Calculated properties

Compound	Symmetry	Functional	Result
Sr2Ag2Sn3	C2/m, no. 12	r²SCAN	σ_abs/V for a small spherical nanoparticle in water at λ = 400–700 nm 19 μm²/μm³; σ_abs/V for a small spherical nanoparticle in water at λ = 700–1350 nm 6.1 μm²/μm³
C15H13BrO4	P-1, no. 2	r2SCAN+rVV10	C–H nearest-neighbor distance 1.08 Å; C–O nearest-neighbor distance 1.20 Å; nearest-neighbour spacing d(C–C) 1.33 Å; C–Br nearest-neighbor distance 1.91 Å
Fm-3m SrF2(110) on Ia-3 La2O3(110)	-	r2SCAN+rVV10	work of separation 1.58 J/m²; shortest distance across the interface 2.42 Å; interfacial dipole energy 0.133 eV
W7MoSe16	P-6m2	r2SCAN and r2SCAN+rVV10	low-frequency dielectric constant 12